DFT results

r2SCAN gives Ag1 Cu1 in P4/mmm a net moment of 0.00 μB per formula unit.
r2SCAN+rVV10 predicts that Ba2 Cd1 Te3 in Pnma has a total spin moment of 0.00 μB per formula unit.
rev-vdW-DF2 predicts that Ga2 Mg1 Te4 in I-4 has a total spin moment of 0.00 μB/formula unit.
rVV10 predicts that Fe3 Ni1 Pd4 in I4/mmm (remark: another spin order may be lower) has a total spin moment of 11.06 μB/formula unit.
PBEsol predicts that Al1 F3 in P42/mnm has a magnetic moment of 0.00 μB per formula unit.
vdW-DF3-opt2 predicts that As8 Mo3 Te8 W1 in P3m1 has a magnetic moment of 0.00 μB per formula unit.
r2SCAN gives B1 Rh1 Sc1 in Cmcm a magnetic moment of 0.00 μB/formula unit.
r2SCAN predicts that TiMnFe4 in P3m1 has a net moment of 11.87 μB/formula unit.
r2SCAN predicts that Cr1 Mn1 P1 in Pnma has a magnetic moment of 0.00 μB per formula unit.
r2SCAN predicts that Ga1 Li1 O4 Si1 in I-4 has a total spin moment of 0.00 μB per formula unit.
r2SCAN+D4 predicts that CuF2 in Pbca has a net moment of 0.00 μB/formula unit.
HSEsol predicts that Al3 C4 La1 Si1 in Cm has a magnetic moment of 0.00 μB/formula unit.
PBEsol predicts that pyrite-type ZnSe2 has a total spin moment of 0.00 μB/formula unit.
r2SCAN predicts that Pd5Al2 in Ibam has a magnetic moment per formula unit of 0.00 μB.
PBE gives Co1 Mn1 S2 in P-3m1 (remark: other calculations of this phase find no net moment) a magnetic moment of 2.23 μB/formula unit.
r2SCAN+U predicts that Cr1 Mn2 O4 in C2/c has a magnetic moment of 0.00 μB/formula unit.
r2SCAN+rVV10 gives Ge1 Pd2 Se2 Si1 in Pc a total magnetic moment of 0.00 μB/formula unit.
HSE06 gives Cu1 Sb1 Se1 Te1 in P21/m a net moment of 0.00 μB/formula unit.
r2SCAN+SOC predicts that Cr2 Fe1 in Fmmm (remark: other calculations of this phase find no net moment) has a magnetic moment of 2.09 μB/formula unit.
r2SCAN gives Se8 Zr5 in Cm a net magnetic moment of 0.00 μB/formula unit.
r2SCAN predicts that Ba2 Cr1 O6 V1 in Fm-3m has a magnetic moment per formula unit of 0.00 μB.
r2SCAN predicts that P4 Sr3 Y2 in I4/mmm has a magnetic moment per formula unit of 0.41 μB.
r2SCAN predicts that CsCu3O2 in P-3m1 has a magnetic moment of 0.00 μB per formula unit.
r2SCAN predicts that Cr1 Si1 Ta1 in Pnma has a net magnetic moment of 0.00 μB per formula unit.
PBEsol predicts that Co3 In1 N1 in Pm-3m has a total spin moment of 2.63 μB/formula unit.
HSEsol gives L12-ordered Fe3Pt a total spin moment per formula unit of 9.80 μB.
r2SCAN predicts that LaGdUO6 in P-3m1 has a net moment per formula unit of 0.00 μB.
r2SCAN gives B2 Rh2 Th1 in I4/mmm a total spin moment per formula unit of 0.00 μB.
PBEsol gives Ca3 O4 V1 in Pm-3m a total magnetic moment of 0.00 μB per formula unit.
r2SCAN predicts that Ir1 O6 Ru1 Sr1 in P312 has a magnetic moment of 0.00 μB/formula unit.
r2SCAN gives Cd7 Co1 Cr22 S40 in Cm a total spin moment of 65.00 μB per formula unit.
r2SCAN+rVV10 gives Cd1 Cu1 I3 in P-31m a net magnetic moment of 0.00 μB/formula unit.